Calculated properties

Li4PdSn (Cmcm) by DFT-r2SCAN => formation energy -0.45 eV atom⁻¹
Ca2Mn2C3 (C2/m) by DFT-r2SCAN => formation energy -0.09 eV atom⁻¹
Ti6Fe5 (Immm) by DFT-r2SCAN => formation energy -0.10 eV atom⁻¹
RbNaTiO3 (Cmcm) by DFT-PBEsol => formation energy -2.49 eV atom⁻¹